DFT results

[hybrid DFT (HSE06)] Pb2MgSnSe4 (space group P2/m): calculated minimum vertical band gap = 0.218 eV
[r²SCAN with HSE06 band edges] ZnGeAsP (space group Cc), missing arsenic atom (VAs) (remark: further charges may be stable): trap level Et − Ev (0/-1) = 0.59 eV, trap depth Ec − Et (0/-1) = 1.01 eV
[DFT (r2SCAN)] PuAl4 (space group Imma): calculated fundamental gap including spin–orbit effects = 0.00 eV
[r²SCAN+rVV10] C5HBrClN3S (space group P2_1/c): n-type DOS effective mass = 5.0 m_e, effective density of states in the conduction band at 300 K = 2.8e+20 cm^-3, energy distance from the lowest conduction band to the next = 0.00 eV, hole eff. mass = 6.0 m_e, hole DOS effective mass = 5.1 m_e, VB effective density of states at 300 K = 2.9e+20 cm^-3
[DFT (r2SCAN)] Fe5Ga (space group Cmmm): net magnetization = 2.2 μB per atom
[DFT (r2SCAN)] ordered Fe2Ge0.5Si0.5 (space group P4/nmm): calculated electronic band gap = 0.0 eV
[DFT (r2SCAN)] Ruddlesden-Popper Ba2SnO4 (space group I4/mmm), at 600 K: third- to second-order force ratio F3/F2 in percent at classical thermal displacements = 23, percentage contribution of four-phonon processes to the scattering of heat-carrying phonons = 15, off-diagonal contribution to lattice thermal conductivity in percent = 11
[r²SCAN+rVV10] C17H17BrN2 (space group P-1): hole effective mass at 2 degrees from the crystallographic a direction = 7.5 m_e, hole effective mass at 15° from the normal to the ab plane = 16 m_e
[r²SCAN+rVV10] C18H16N4O (space group C2/c): calculated lowest direct bandgap = 3.12 eV
[DFT (r2SCAN)] Pd5Au2Ga (space group I4/mmm): average Bader charge of Pd = -0.10 e, average Bader charge of Au = -0.11 e, average Bader charge of Ga = 0.72 e
[r²SCAN and HSE06] SrCuP2O7 (space group P2_1/c): highest infrared-active longitudinal optical mode frequency = 1213 cm⁻¹
[DFT (r2SCAN)] LaNiAs (space group I41md): shear elastic modulus = 44.8 GPa, E = 117 GPa, negative ratio of transverse to axial strain = 0.31, density ρ = 7.34 g/cm³, K = 103 GPa, universal anisotropy factor AU = 0.10
[DFT (r2SCAN)] NbO (space group Pm-3m): bare Drude plasma energy = 5.38 eV, position of the lowest plasmon resonance = 6.78 eV, localised surface plasmon Q factor (−ε1/ε2) for 633 nm light = 0.05, percentage of solar radiation absorbed by an opaque slab = 42 %, light transmittance τv of a 10 nm layer = 22 %, mean imaginary part of the interband dielectric function from 800 to 2500 nm = 20
[r²SCAN+rVV10 shifted to the HSE06 gap] C9H10NO9Sm (space group P-1) (remark: 4f levels left out): photon energy at which the direct absorption coefficient reaches 1 μm⁻¹ = 3.75 eV, calculated blueshift of the absorption onset from the bandgap = 0.02 eV, photon energy at which the direct absorption coefficient reaches 10 μm⁻¹ = 3.75 eV, absorption coefficient at 589 nm from direct transitions = 0.00 per μm, ideal PCE at 0.5 μm absorber thickness (direct transitions only) = 0.4 %
[DFT (r2SCAN)] Ag2SnSb (space group C2/m): Fermi-level DOS including spin-orbit effects = 0.32 per eV per atom
[DFT (r2SCAN)] RbY2TlSe4 (space group P-6m2): calculated electronic band gap = 2.1 eV